Calculations on C4H5CdN2O4P [P2_1/c] with r²SCAN with spin–orbit coupling yield a r2SCAN gap with the coupling of 2.84 eV.
Calculations on CaMg2BiAs [P3m1] with r²SCAN with spin–orbit coupling yield a valence spin splitting of 0.00 meV, a conduction spin splitting of 0.00 meV and a conduction spin splitting coefficient α of 0.28 eV Å.
Calculations on K2MgMo2O8·2H2O [P-1] with r2SCAN meta-GGA yield an elastic constant (C44) of 14.5 GPa, an elastic constant (C55) of 15.5 GPa, an elastic constant (C66) of 20.4 GPa, an elastic constant (C14) of 4.8 GPa, an elastic constant (C15) of 0.8 GPa and an elastic constant (C16) of -9.5 GPa.
With r2SCAN meta-GGA, we obtain for Hf2ZrSnN [Cmcm] an electrons per atom (filled shells, Sn 5p) of 3.0, a band centre from the Fermi level (filled shells, Sn 5p) of -3.30 eV, an electrons per atom (filled shells, N 2p) of 4.0 and a band centre from the Fermi level (filled shells, N 2p) of -5.40 eV.